Compound, Theory, Remark, Result
"amorphous hafnium lanthanum oxynitride (La/(Hf+La) = 0.07, N/(N+O) = 0.35)", r²SCAN+rVV10, a learned potential made the glass; this method failed its lab check; its conductivities tend to be low, Allen–Feldman thermal conductivity κAF at T = 100 K 0.413 W m-1 K-1; Allen–Feldman thermal conductivity κAF at T = 150 K 0.559 W m-1 K-1; Allen–Feldman thermal conductivity κAF at T = 200 K 0.671 W m-1 K-1; Allen–Feldman thermal conductivity κAF at T = 250 K 0.754 W m-1 K-1; Allen–Feldman thermal conductivity κAF at T = 400 K 0.889 W m-1 K-1; Allen–Feldman thermal conductivity κAF at T = 500 K 0.931 W m-1 K-1
amorphous Si₀.₇₉Al₀.₂₁O₁.₂₂N₀.₄₅, r²SCAN+rVV10, a learned potential made the glass; this method failed its lab check; its conductivities tend to be low, Allen–Feldman thermal conductivity κAF at T = 100 K 0.439 W m-1 K-1; Allen–Feldman thermal conductivity κAF at T = 150 K 0.652 W m-1 K-1; Allen–Feldman thermal conductivity κAF at T = 200 K 0.809 W m-1 K-1; Allen–Feldman thermal conductivity κAF at T = 250 K 0.925 W m-1 K-1; Allen–Feldman thermal conductivity κAF at T = 400 K 1.13 W m-1 K-1; Allen–Feldman thermal conductivity κAF at T = 500 K 1.21 W m-1 K-1
amorphous Ti79La13Nb8 oxide, r²SCAN+rVV10, a learned potential made the glass; this method failed its lab check; its conductivities tend to be low, Allen–Feldman thermal conductivity κAF at T = 100 K 0.482 W m-1 K-1; Allen–Feldman thermal conductivity κAF at T = 150 K 0.706 W m-1 K-1; Allen–Feldman thermal conductivity κAF at T = 200 K 0.871 W m-1 K-1; Allen–Feldman thermal conductivity κAF at T = 250 K 0.989 W m-1 K-1; Allen–Feldman thermal conductivity κAF at T = 400 K 1.18 W m-1 K-1; Allen–Feldman thermal conductivity κAF at T = 500 K 1.24 W m-1 K-1
amorphous Zr₀.₈Mg₀.₁₂Sr₀.₀₈O₁.₃₈N₀.₂₈, r²SCAN+rVV10, a learned potential made the glass; this method failed its lab check; its conductivities tend to be low, Allen–Feldman thermal conductivity κAF at T = 600 K 1.09 W m-1 K-1
"amorphous Al₂O₃-Nb₂O₅-TeO₂ (25.2 mol% Al₂O₃ and 7.3 mol% Nb₂O₅, balance TeO₂)", r²SCAN+rVV10, a learned potential made the glass; this method failed its lab check; its conductivities tend to be low, Allen–Feldman thermal conductivity κAF at T = 600 K 0.737 W m-1 K-1
amorphous Si₀.₆₇La₀.₂₈Al₀.₀₅O₁.₃₆N₀.₃₂, r²SCAN+rVV10, a learned potential made the glass; this method failed its lab check; its conductivities tend to be low, Allen–Feldman thermal conductivity κAF at T = 600 K 0.839 W m-1 K-1
amorphous Si₀.₆₈H₀.₃₂ (density 1.842 g/cm³), r²SCAN+rVV10, a learned potential made the glass; the alloy has partly unmixed; this method failed its lab check; its conductivities tend to be low, Allen–Feldman thermal conductivity κAF at T = 100 K 0.295 W m-1 K-1; Allen–Feldman thermal conductivity κAF at T = 150 K 0.375 W m-1 K-1; Allen–Feldman thermal conductivity κAF at T = 200 K 0.423 W m-1 K-1; Allen–Feldman thermal conductivity κAF at T = 250 K 0.453 W m-1 K-1; Allen–Feldman thermal conductivity κAF at T = 400 K 0.495 W m-1 K-1; Allen–Feldman thermal conductivity κAF at T = 500 K 0.506 W m-1 K-1
amorphous Se₅₀Sb₂₀Te₁₆Ge₁₄, r²SCAN+rVV10, a learned potential made the glass; this method failed its lab check; its conductivities tend to be low, Allen–Feldman thermal conductivity κAF at T = 100 K 0.127 W m-1 K-1; Allen–Feldman thermal conductivity κAF at T = 150 K 0.134 W m-1 K-1; Allen–Feldman thermal conductivity κAF at T = 200 K 0.136 W m-1 K-1; Allen–Feldman thermal conductivity κAF at T = 250 K 0.137 W m-1 K-1; Allen–Feldman thermal conductivity κAF at T = 400 K 0.139 W m-1 K-1; Allen–Feldman thermal conductivity κAF at T = 500 K 0.139 W m-1 K-1
"amorphous HfO₂-Nb₂O₅-TiO₂-La₂O₃ (30.1 mol% TiO₂, 17.6 mol% Nb₂O₅ and 13.1 mol% La₂O₃, balance HfO₂)", r²SCAN+rVV10, a learned potential made the glass; this method failed its lab check; its conductivities tend to be low, Allen–Feldman thermal conductivity κAF at T = 100 K 0.385 W m-1 K-1; Allen–Feldman thermal conductivity κAF at T = 150 K 0.531 W m-1 K-1; Allen–Feldman thermal conductivity κAF at T = 200 K 0.641 W m-1 K-1; Allen–Feldman thermal conductivity κAF at T = 250 K 0.721 W m-1 K-1; Allen–Feldman thermal conductivity κAF at T = 400 K 0.854 W m-1 K-1; Allen–Feldman thermal conductivity κAF at T = 500 K 0.897 W m-1 K-1
amorphous Te₄₈Ge₂₈Se₂₄, r²SCAN+rVV10, a learned potential made the glass; this method failed its lab check; its conductivities tend to be low, Allen–Feldman thermal conductivity κAF at T = 100 K 0.122 W m-1 K-1; Allen–Feldman thermal conductivity κAF at T = 150 K 0.127 W m-1 K-1; Allen–Feldman thermal conductivity κAF at T = 200 K 0.129 W m-1 K-1; Allen–Feldman thermal conductivity κAF at T = 250 K 0.130 W m-1 K-1; Allen–Feldman thermal conductivity κAF at T = 400 K 0.131 W m-1 K-1; Allen–Feldman thermal conductivity κAF at T = 500 K 0.131 W m-1 K-1
"amorphous In₂O₃-SnO₂-WO₃ (39.4 mol% SnO₂ and 9.1 mol% WO₃, balance In₂O₃)", r²SCAN+rVV10, a learned potential made the glass; this method failed its lab check; its conductivities tend to be low, Allen–Feldman thermal conductivity κAF at T = 600 K 0.864 W m-1 K-1
"amorphous SiO₂-ZnO (40 mol% ZnO, balance SiO₂)", r²SCAN+rVV10, a learned potential made the glass; this method failed its lab check; its conductivities tend to be low, Allen–Feldman thermal conductivity κAF at T = 600 K 0.817 W m-1 K-1